- (110)-oriented CuGeAs2 surface (I-42d, #122): RPBE RPBE E_ads(O2, molecular) -0.63 eV